{"formula": "Na₄B₅C₅", "sg": "Cm", "xc": "anisotropic Eliashberg theory in PBEsol", "anisotropic Eliashberg Tc [K]": 65.3}